DFT results

Crystal & Symmetry & Case & Functional & Result \\
\hline
LiCuO2 & C2/m & temperature: 600, bands: hse06, doping: 21 & Boltzmann transport at a constant relaxation time (r2SCAN's bands fitted to HSE06's, with spin-orbit coupling) & Seebeck coefficient at 600 K and a hole concentration of 10²¹ cm⁻³ in the constant relaxation time approximation 212 μV/K; hole transport effective mass at 600 K and a carrier density of 10²¹ cm⁻³ 2.60 mₑ; p-type Fermi surface complexity factor N_v*K* (10²¹ cm⁻³, 600 K) 2.9; peak thermoelectric power factor (PF) for holes at 600 K with a constant relaxation time of 10 fs 48.9 μW/(cm K²); doping-optimized p-type power factor along the most favorable axis at 600 K for a 10 fs scattering time 68.5 μW/(cm K²); best-to-worst-axis S²σ ratio at 600 K, at the hole concentration that maximizes the best-axis S²σ 2.4 \\
ScY2MgC & P4/mmm, #123 & - & HSE06 & B_0 76 GPa \\
Ni2Co3Ru3 & Immm, #71 & - & PBEsol & calculated E_g 0.00 eV \\
Sn4Ni3 & C2/m, #12 & V_Ni[0] defect, site 4i at 0.22 0 0.34, Ni-rich & r2SCAN & defect formation energy (no ionic relaxation) 0.82 eV; change in total magnetic moment 0.0 μB \\
ZrSn2S3Se3 & Cm & - & MACE-MPA-0+D3(BJ) (machine-learned potential) & lowest zone-center optical phonon frequency (negative if imaginary) 33.18 cm^-1 \\
AmCs2Cl8 & C2/m, #12 & - & r2SCAN+rVV10 & average electron effective mass 24.00 mₑ \\
InSr3 & P4/mmm, #123 & - & PET-OMAD-S (machine-learned potential) & V/N 42.2 Å³/atom \\
I-4 Cu2ZnGeTe4(001) on C2/m Ga2O3(100) & - & - & r2SCAN+rVV10 & work of separation 0.49 J m⁻²; minimum interfacial distance 1.97 Å; interfacial dipole shift 0.48 eV \\
Cu2ZnO4 & Pbcm & - & r2SCAN & density of states effective mass for electrons 2.2 mₑ; CB effective density of states at 300 K 8.1e+19 cm⁻³; energy separation between the two lowest conduction bands 0.40 eV; effective mass of a hole (m*_h) 2.7 mₑ; hole DOS mass m_dh 5.8 mₑ; 300 K effective density of valence-band states N_V 3.5e+20 cm⁻³ \\
β-Mn-type Co2Mo3N & - & - & r2SCAN & site-projected magnetic moment of Co 1.65 μB \\
ZrAs2O5 & C2/c, #15 & - & r2SCAN+rVV10 & ρ 4.98 g/cm³; energy relative to competing phases 109 meV/atom; atomisation energy per atom 5.42 eV/atom \\
Sn2Pd3Mg & C2/m, #12 & - & r2SCAN & Pd-4d N(E_F) per eV per Pd atom 0.16; Sn-5s N(E_F) per eV per Sn atom 0.060; Sn-5p N(E_F) per eV per Sn atom 0.40 \\
SnAu2SrSe4 & I222, #23 & electrons in the conduction band & HSE06 with spin–orbit coupling & maximum PF/τ at 300 K 12 ×10¹⁰ W/(m K² s); maximum PF/τ at 600 K 23 ×10¹⁰ W/(m K² s); maximum PF/τ at 900 K 28 ×10¹⁰ W/(m K² s) \\
Ni6VSb & P4/mmm, #123 & - & r2SCAN & formation enthalpy -0.14 eV/atom \\
MgTeO4 & P2_1/c, #14 & - & r2SCAN & modulus of elasticity in shear 96.5 GPa; tensile modulus 238 GPa; Poisson's coefficient ν 0.23; ρ 5.36 g/cm³; K 146 GPa; universal anisotropy factor A_U 1.2 \\
chalcopyrite SnZnP2 & - & - & r2SCAN & axial thermal expansivity (1/a)(da/dT) at 300 K 6.1 ×10⁻⁶ K⁻¹; axial thermal expansivity (1/b)(db/dT) at 300 K 6.1 ×10⁻⁶ K⁻¹; linear thermal expansion coefficient along the c axis at 300 K 6.4 ×10⁻⁶ K⁻¹ \\